Calculated properties

Er2O2Se (space group P-3m1), electrons | r2SCAN + spin-orbit coupling | peak relaxation-time-normalized power factor at 300 K: 7.6 ×10¹⁰ W/(m K² s) | peak relaxation-time-normalized power factor at 600 K: 24 ×10¹⁰ W/(m K² s) | peak relaxation-time-normalized power factor at 900 K: 42 ×10¹⁰ W/(m K² s)
K2GeF6 (space group P-3m1), electrons | HSE06 + spin-orbit coupling | peak relaxation-time-normalized power factor at 300 K: 3.3 ×10¹⁰ W/(m K² s) | peak relaxation-time-normalized power factor at 600 K: 9.0 ×10¹⁰ W/(m K² s) | peak relaxation-time-normalized power factor at 900 K: 16 ×10¹⁰ W/(m K² s)
In$_2$Cu$_2$Se$_3$S (space group C2, #5), electrons | r2SCAN + spin-orbit coupling (remark: The undoped crystal's own electrons and holes change the coefficient by 10 μV/K or more up to 10¹⁸ per cm³ at 600 K and up to 10¹⁹ at 900 K, and the second set's often at heavier doping and lower temperature too. Those values hang on the gap, and on giving electrons and holes the same relaxation time. r2SCAN usually makes a gap too narrow. HSE06 gives these bands a gap of 0.85 eV) | maximum power factor divided by relaxation time at 600 K with a Seebeck coefficient magnitude of at least 100 μV/K: 2.2 ×10¹⁰ W/(m K² s) | maximum power factor divided by relaxation time at 900 K with a Seebeck coefficient magnitude of at least 100 μV/K: 4.2 ×10¹⁰ W/(m K² s)
CdAg$_2$SiSe$_2$S$_2$ (space group C2, #5), holes | HSE06 + spin-orbit coupling | peak relaxation-time-normalized power factor at 300 K: 9.5 ×10¹⁰ W/(m K² s) | peak relaxation-time-normalized power factor at 600 K: 25 ×10¹⁰ W/(m K² s) | peak relaxation-time-normalized power factor at 900 K: 39 ×10¹⁰ W/(m K² s)
NbSrO$_2$N (space group Ima2, #46), holes | HSE06 + spin-orbit coupling | peak relaxation-time-normalized power factor at 300 K: 17 ×10¹⁰ W/(m K² s) | peak relaxation-time-normalized power factor at 600 K: 36 ×10¹⁰ W/(m K² s) | peak relaxation-time-normalized power factor at 900 K: 52 ×10¹⁰ W/(m K² s)
VAs2 (space group C2/m), electrons | r2SCAN + spin-orbit coupling (remark: The undoped crystal's own electrons and holes change the coefficient by 10 μV/K or more up to 10²⁰ per cm³ at 300 K, up to 10²¹ at 600 K and up to 10²¹ at 900 K, and the second set's often at heavier doping and lower temperature too. Those values hang on the overlap, and on giving electrons and holes the same relaxation time. r2SCAN can close a real gap. HSE06 gives these bands no gap) | peak relaxation-time-normalized power factor at 300 K: 6.8 ×10¹⁰ W/(m K² s) | peak relaxation-time-normalized power factor at 600 K: 13 ×10¹⁰ W/(m K² s) | peak relaxation-time-normalized power factor at 900 K: 12 ×10¹⁰ W/(m K² s)
defect chalcopyrite CdGa2Te4 (space group I-4), holes | HSE06 + spin-orbit coupling | peak relaxation-time-normalized power factor at 300 K: 5.9 ×10¹⁰ W/(m K² s) | peak relaxation-time-normalized power factor at 600 K: 19 ×10¹⁰ W/(m K² s) | peak relaxation-time-normalized power factor at 900 K: 35 ×10¹⁰ W/(m K² s)
InAgTe$_2$ (space group Pna2$_1$, #33), electrons | HSE06 + spin-orbit coupling | maximum power factor divided by relaxation time at 900 K with a Seebeck coefficient magnitude of at least 100 μV/K: 5.4 ×10¹⁰ W/(m K² s)